DFT results

Formula, Space group, System, Functional, Remark, Result
HfTi₄Bi, "C2/m, monoclinic", -, r2SCAN meta-GGA, -, calculated band gap with SOC 0.00 eV
interface of In₀.₁₂₅Ga₀.₈₇₅P₀.₉₃₇₅Sb₀.₀₆₂₅ with Ge on GaAs(110), -, -, HSE06 + SOC, -, band offset VBM(In₀.₁₂₅Ga₀.₈₇₅P₀.₉₃₇₅Sb₀.₀₆₂₅) − VBM(Ge) -0.773 eV; calculated bandgap of In₀.₁₂₅Ga₀.₈₇₅P₀.₉₃₇₅Sb₀.₀₆₂₅ 1.737 eV; calculated bandgap of Ge 0.711 eV
Hg₃BeS₄, "I4̄2m, tetragonal", electrons, r²SCAN + SOC, "The undoped crystal's own electrons and holes change the coefficient by 10 μV/K or more up to 10¹⁸ per cm³ at 900 K, and the second set's often at heavier doping and lower temperature too. Those values hang on the gap, and on giving electrons and holes the same relaxation time. r2SCAN usually makes a gap too narrow. HSE06 gives these bands a gap of 1.38 eV", absolute Seebeck coefficient S(T = 300 K) at doping level N = 1e+18 cm⁻³ -221 μV/K; absolute Seebeck coefficient S(T = 300 K) at doping level N = 1e+19 cm⁻³ -77 μV/K; absolute Seebeck coefficient S(T = 300 K) at doping level N = 1e+20 cm⁻³ -24 μV/K
L21 Au₂ZrIn(111) surface, -, "outermost layer half a layer of In, subsurface Au", r2SCAN meta-GGA, -, isotropic part of the surface stress tensor (positive for tension) 2.1 N/m
Y₂ScSbO₇, "Imma, orthorhombic", -, r2SCAN meta-GGA, -, rms displacement of Sb along the a axis at 298 K 0.051 Å; rms vibrational amplitude of Sb in the b direction at 298 K 0.048 Å; Sb c-axis RMS displacement at 298 K 0.050 Å; rms displacement of O along the a axis at 298 K 0.080 Å; rms vibrational amplitude of O in the b direction at 298 K 0.075 Å; O c-axis RMS displacement at 298 K 0.077 Å
Sr₂Ag(AsO₄)₂, "C2/m, monoclinic", -, r2SCAN meta-GGA, -, MFA critical temperature T_c 142 K; T_CW -150 K; magnon bandwidth W 76 meV; maximum spin-wave velocity 61 km/s
Ca₃Cu₄Si₄, "Immm, orthorhombic", -, r2SCAN meta-GGA, -, modulus of rigidity 44.4 GPa; Young's modulus of elasticity 113 GPa; negative ratio of transverse to axial strain 0.27; crystal density 4.06 g/cm3; K 80.8 GPa; A_U 0.15
copper divanadate (Cu₂V₂O₇), "P1̄, triclinic", -, r²SCAN+U, without scattering by spins, "lattice thermal conductivity along the a axis at 300 K from the Boltzmann transport equation with r2SCAN+U 3.17 W/(m K); lattice thermal conductivity along the b axis at 300 K (BTE, r2SCAN+U) 2.20 W/(m K); κ_L along c at 300 K (r2SCAN+U, phonon BTE) 2.59 W/(m K); maximum directional κ_L at 300 K from the r2SCAN+U phonon Boltzmann transport equation 3.68 W/(m K); κ_l,avg (300 K, isotopically pure, BTE, r²SCAN+U) 2.74 W/(m K)"
sulvanite-type copper vanadium telluride, -, -, r²SCAN and r²SCAN+rVV10, signs depend on the cell's orientation, EO coefficient r41 0.51 pm/V
C₂₀H₁₄F₄O₄, "P1̄, triclinic", -, r²SCAN+rVV10, -, "a-axis hole mass m_h,a 1.4 m_0"
RbCuF3, I4/mcm, -, r2SCAN meta-GGA, -, single-crystal elastic constant C11 75.0 GPa; single-crystal elastic constant C12 18.5 GPa; single-crystal elastic constant C13 41.0 GPa; single-crystal elastic constant C33 145 GPa; single-crystal elastic constant C44 33.2 GPa; single-crystal elastic constant C66 19.7 GPa
Ca₃NiGa₃Si₂, "P6̄2m, hexagonal", -, r2SCAN meta-GGA, -, first-neighbor distance r(Ni–Ga) 2.67 Å; first-neighbor distance r(Ga–Si) 2.68 Å; first-neighbor distance r(Ca–Ni) 2.83 Å
TmTl₃, "Pm3̄m, cubic", -, r2SCAN meta-GGA, -, plasma frequency 6.8 eV; RMS Fermi speed 0.98 ×10⁶ m/s; density of states at the Fermi level for both spins 0.48 per eV per atom; Eliashberg coupling constant λ 0.66; transport electron-phonon coupling constant 0.67; median phonon energy weighted by α_tr²F(ω)/ω 6.6 meV
RbKAs₂S₄, "C2, monoclinic", -, HSE06 hybrid DFT, -, calculated band-gap energy 2.63 eV
Cd₄SO₃, "P4̄3m, cubic", -, HSE06 hybrid DFT, -, average electron effective mass 0.13 m_0
Fe2IrCu, P4/mmm, -, r2SCAN meta-GGA, -, first-neighbor distance r(Fe–Cu) 2.56 Å; first-neighbor distance r(Fe–Ir) 2.56 Å